{"compound": "LiTiPdIn", "space_group": "F-43m", "method": "GGA-PBEsol", "unit cell volume [Å³]": 248.1, "number of formula units Z": 4}
{"compound": "CdInAsS", "space_group": "R3m", "method": "r²SCAN", "unit cell volume (hexagonal axes) [Å³]": 324.8, "number of formula units Z": 3}
{"compound": "ZrMoTiSe3Te3", "space_group": "Cm", "method": "r²SCAN+rVV10", "unit cell volume [Å³]": 455.3, "number of atoms in the cell": 18}
{"compound": "Cd2Sn2SSe3", "space_group": "P3m1", "method": "rMS-RPBEl", "unit cell volume [Å³]": 259.8, "number of atoms in the cell": 8}
{"compound": "Ba3PtSn", "space_group": "Pnma", "method": "r²SCAN", "unit cell volume (Z = 4) [Å³]": 841.0}
{"compound": "Cd3Al2SiO8", "space_group": "Cm", "method": "LDA", "unit cell volume (Z = 2) [Å³]": 306.7}
{"compound": "Mg3Si2", "space_group": "P4/mbm", "method": "HISS", "unit cell volume [Å³]": 190.2, "number of formula units Z": 2}
{"compound": "InVO4-I", "method": "HSE", "unit cell volume [Å³]": 661.2, "number of atoms in the cell": 48, "volume per atom [Å³]": 13.77}
{"compound": "In5Ga2NAs6", "space_group": "R3m", "method": "PBE+D3(BJ)", "unit cell volume (hexagonal axes, 42 atoms) [Å³]": 1062}
{"compound": "Zr3SiO", "space_group": "Cmcm", "method": "GGA-PBEsol", "unit cell volume [Å³]": 321.4, "number of atoms in the cell": 20}
{"compound": "In4BiSb2Se", "space_group": "I-42m", "method": "r²SCAN", "unit cell volume (Z = 2) [Å³]": 574.4}
{"compound": "RhGeP", "space_group": "Pmn21", "method": "r²SCAN", "unit cell volume [Å³]": 94.56, "number of formula units Z": 2}
{"compound": "Mg2Cd4SeTe5", "space_group": "P3m1", "method": "LDA", "unit cell volume [Å³]": 376.5, "number of formula units Z": 1, "volume per atom [Å³]": 31.38}
{"compound": "Al2Ga2P2AsSb", "space_group": "Pmm2", "method": "vdW-DF3-opt1", "unit cell volume [Å³]": 184.2, "number of formula units Z": 1}
{"compound": "ordered In0.25Ga0.75Sb", "space_group": "Pmm2", "method": "PET-OMAD-S (machine-learned potential)", "unit cell volume (8 atoms) [Å³]": 239.7}
{"compound": "Ba4SnGeO8", "space_group": "Pm", "method": "SevenNet-0 (machine-learned potential)", "unit cell volume [Å³]": 272.8, "number of formula units Z": 1}